With r²SCAN+rVV10, we obtain for Na<sub>2</sub>PrAsSeS<sub>3</sub> (space group P2<sub>1</sub>) a unit cell volume of 386.2 Å³ and a number of formula units Z of 2.